Simulation summary

## LiCuAl$_{2}$S$_{4}$ (lithium copper aluminum sulfide) (space group I$\bar{4}$)
optB88-vdW results
conventional cell volume: 307.8 Å³
number of atoms in the cell: 16

## La2ZnTiO6 (space group R-3)
DFT (r2SCAN) results
unit cell volume (hexagonal axes, 30 atoms): 368.5 Å³

## Sc4Li4Te7Se (space group R3m)
PET-OMAD-S (machine-learned potential) results
unit-cell volume (hexagonal axes): 1215 Å³
number of formula units Z: 3
volume per atom: 25.32 Å³

## α-germanium(II) telluride (space group R3m)
DFT-LDA results
unit cell volume (hexagonal axes): 156.3 Å³
number of atoms in the cell: 6

## Ta$_{3}$Sb (tantalum antimonide) (space group Pm$\bar{3}$m)
rSCAN results
volume of the conventional unit cell: 73.89 Å³
number of formula units Z: 1
volume per atom: 18.47 Å³

## InAsSe (space group P2$_{1}$/m)
r²SCAN+rVV10 results
cell volume V (12 atoms): 326.0 Å³

## ScBi$_{3}$As$_{4}$O$_{16}$ (space group P2)
HISS results
unit cell volume (Z = 1): 295.7 Å³

## Cu$_{2}$AlBSe$_{4}$ (space group I$\bar{4}$)
SevenNet-l3i5+D3(BJ) (machine-learned potential) results
unit-cell volume (16 atoms): 303.7 Å³

## ZnCdSn$_{2}$O$_{6}$ (zinc cadmium tin oxide) (space group R3)
DFT (PBE) results
unit-cell volume (hexagonal axes): 382.1 Å³
number of formula units Z: 3

## skutterudite rhodium triantimonide
hybrid DFT (HSE06) results
unit cell volume: 794.9 Å³
number of formula units Z: 8

## GeCl4 (space group P21/c)
r²SCAN+D4 results
unit-cell volume: 585.4 Å³
number of atoms in the cell: 20

## MnV$_{4}$O$_{5}$ (manganese vanadium oxide) (space group R$\bar{3}$m)
r²SCAN+U results
cell volume (hexagonal axes, Z = 3): 306.3 Å³
volume per atom: 10.21 Å³